First-principles data

Calculations on tetragonal ZrW$_4$Mo$_5$ (P4/mmm) with DFT-r2SCAN yield an E$_{hull}$ of 31 meV/atom, a cohesive energy of 6.59 eV/atom, a D(E$_F$) of 0.45 per eV per atom, a bare electronic specific heat coefficient γ of 10.5 mJ/(mol K²), a volumetric mass density of 13.32 g cm⁻³ and a formation energy with SOC of -0.005 eV/atom.